Compound & Symmetry & Theory & Remark & Result \\
\hline
ThSiO4 & I41/a & r²SCAN & - & unit cell volume 289.2 Å³; number of formula units Z 4; volume per atom 12.05 Å³ \\
InNiF6 & R-3 & r²SCAN & - & cell volume (hexagonal axes) 306.5 Å³; number of atoms in the cell 24 \\
SnSi9 & R3m & GFN1-xTB (tight binding) & - & unit cell volume (hexagonal axes) 684.5 Å³; number of atoms in the cell 30; volume per atom 22.82 Å³ \\
Pb$_{2}$TiVO$_{6}$ (lead titanium vanadium oxide) & I4mm, tetragonal & r²SCAN & - & unit cell volume (Z = 2) 268.8 Å³ \\
SiSn & F-43m & GFN1-xTB (tight binding) & - & conventional cell volume 219.5 Å³; number of atoms in the cell 8; volume per atom 27.44 Å³ \\
intermetallic AgAu$_{2}$Pb & Cmc2$_{1}$, orthorhombic & GGA-PBEsol & - & unit cell volume (Z = 4) 319.9 Å³; volume per atom 20.00 Å³ \\
intermetallic HfAg$_{7}$Au & Imm2, orthorhombic & GGA-PBEsol & - & cell volume V (Z = 2) 308.4 Å³ \\
Rb2HgSe2 & I4/mmm & LDA & - & cell volume 385.1 Å³; number of atoms in the cell 10 \\
Ba$_{2}$TiSnO$_{6}$ (barium titanium tin oxide) & Amm2, orthorhombic & rigid-ion Morse (force field) & doubtful & volume of the conventional unit cell (20 atoms) 268.8 Å³ \\
La$_{4}$Ga$_{3}$Si$_{5}$ (lanthanum gallium silicide) & Cm, monoclinic & r²SCAN & - & unit cell volume (Z = 2) 537.7 Å³ \\
CaCuNiTe3 & P1 & r²SCAN & - & cell volume V (78 atoms) 2006 Å³ \\
AgAsO$_{2}$ & C2, monoclinic & r²SCAN & - & cell volume V 266.9 Å³; number of formula units Z 4; volume per atom 16.68 Å³ \\
Cs$_{2}$NbSeCl$_{5}$ & I4mm, tetragonal & PET-OMAD-S+D3(BJ) (machine-learned potential) & - & volume of the unit cell 497.2 Å³; number of formula units Z 2 \\
intermetallic MgPd$_{2}$Zn & P4/mmm, tetragonal & GGA-PBEsol & - & unit cell volume 57.78 Å³; number of formula units Z 1 \\
BeCuP & F-43m & MACE-MPA-0+D3(BJ) (machine-learned potential) & - & unit-cell volume (12 atoms) 146.5 Å³; volume per atom 12.21 Å³ \\
intermetallic Sr$_{2}$Rh$_{3}$CuSn$_{4}$ & P$\bar{4}$m2, tetragonal & r²SCAN & - & conventional cell volume 223.1 Å³; number of atoms in the cell 10 \\
Nb4GaO8 & F-43m & MACE-MPA-0 (machine-learned potential) & - & cell volume 644.0 Å³; number of atoms in the cell 52 \\
indium & Pm$\bar{3}$m, cubic & PET-MAD-S 1.6 (machine-learned potential) & - & volume of the unit cell 27.65 Å³; number of atoms in the cell 1 \\
Cs2InH4F & P4/mmm & r2SCAN+D3(BJ) & - & volume of the unit cell 179.1 Å³; number of formula units Z 1 \\
chalcopyrite lithium indium telluride & - & rev-vdW-DF2 & - & volume of the unit cell 535.5 Å³; number of atoms in the cell 16; volume per atom 33.47 Å³ \\
Ag$_{4}$TeSe$_{5}$ & I4/m, tetragonal & GGA-PBEsol & - & unit-cell volume 417.5 Å³; number of formula units Z 2 \\
Mo$_{3}$InTe$_{3}$ (molybdenum indium telluride) & P6$_{3}$/m, hexagonal & GGA-PBEsol & - & cell volume (14 atoms) 343.3 Å³ \\
PoSe$_{3}$ & P2$_{1}$/m, monoclinic & optB86b-vdW & - & conventional cell volume (8 atoms) 227.0 Å³ \\
barium titanate & P2$_{1}$/m, monoclinic & PET-OMat-S (machine-learned potential) & - & cell volume 199.6 Å³; number of atoms in the cell 10 \\